SevenNet-l3i5 (machine-learned potential) run on Rb2TeO2F4 (space group I4/m, tetragonal) finished: arithmetic mean of the Voigt and Reuss shear moduli = 5.97 GPa, modulus of elasticity (Hill average) = 14.93 GPa, elastic constant C11 = 15.88 GPa, elastic constant C12 = 5.77 GPa, elastic constant C13 = 6.41 GPa, elastic constant C33 = 21.96 GPa